Simulation summary

crystal, space group, case, method, remark, net magnetization [μ_B/atom]
Ag2PbMnF8, No. 10, -, r2SCAN+U, -, 0.00
Ni2PtO4, No. 65, -, r2SCAN+U, -, 0.00
Ca5MnP4, No. 8, "(010) surface plane, film 4.0 angstroms in thickness", HSE12s, not the ground state, 0.50
GdLuO3, No. 164, 2:2 superlattice, MVS, -, 1.40
NaWO3, No. 221, -, r2SCAN, -, 0.00
Cs2K2PdPtC4, No. 92, -, r2SCAN, -, 0.00
Ag3BiSe3, R3c, -, r2SCAN, -, 0.00
SrAu2Se2, No. 141, -, r2SCAN, -, 0.00